Computed values

Q: What does PET-OMAD-S (machine-learned potential) give for PtNiSc2Sb2 in P-4m2?
A: The directionally averaged linear coefficient of thermal expansion (CTE) at 300 K is 9.569 10⁻⁶/K, the thermodynamic Grüneisen parameter γ_th at 300 K is 1.604, the heat capacity at 300 K under constant pressure is 142.86 J/(mol K) and the entropy (298.15 K) is 197.40 J/(mol K).

Task: estimate the r2SCAN+rVV10 result for Ta3NbSe2 in P4mm.
Answer: distance to the convex hull 7 meV atom⁻¹, cohesive energy (E_coh) 6.78 eV/atom, electronic DOS g(E_F) 0.58 per eV per atom, bare electronic specific heat coefficient γ 8.22 mJ/(mol K²), crystal density 11.65 g/cc and formation energy per atom including spin-orbit coupling -0.582 eV/atom

Q: What does r²SCAN give for AlZnPdTi in F-43m?
A: The distance to the convex hull is 71 meV atom⁻¹, the cohesive energy (E_coh) is 3.99 eV/atom, the electronic DOS g(E_F) is 0.45 per eV per atom, the bare electronic specific heat coefficient γ is 4.28 mJ/(mol K²) and the crystal density is 6.90 g/cc.

Task: estimate the r²SCAN result for Sn2Au8Ge in C2/m.
Answer: distance to the convex hull 102 meV atom⁻¹, cohesive energy (E_coh) 3.38 eV/atom, electronic DOS g(E_F) 0.32 per eV per atom, bare electronic specific heat coefficient γ 8.4 mJ/(mol K²), crystal density 13.85 g/cc and formation energy per atom including spin-orbit coupling 0.056 eV/atom

Q: What does r²SCAN give for winstanleyite (TiTe3O8)?
A: The isochoric molar heat capacity at 50 K is 44 J/(mol K), the isochoric molar heat capacity at 100 K is 103 J/(mol K), the isochoric molar heat capacity at 200 K is 187 J/(mol K), the isochoric molar heat capacity at 298 K is 230 J/(mol K), the isochoric molar heat capacity at 600 K is 277 J/(mol K) and the isochoric molar heat capacity at 1000 K is 290 J/(mol K).

Q: What does r²SCAN give for InY2 in Cmcm?
A: The distance to the convex hull is 66 meV atom⁻¹, the cohesive energy (E_coh) is 3.98 eV/atom, the electronic DOS g(E_F) is 0.83 per eV per atom, the bare electronic specific heat coefficient γ is 5.82 mJ/(mol K²) and the crystal density is 5.63 g/cc.

Q: What does PBEsol+DMFT give for Sn2InPd3 in P6/mmm (P6/mmm configuration, 60% heteroatomic pairs)?
A: The γ_el is 3.240 mJ/(mol K²).

Q: What does PBEsol+DMFT give for WCu2MgN4 in I-42m?
A: The γ_el is 10.392 mJ/(mol K²).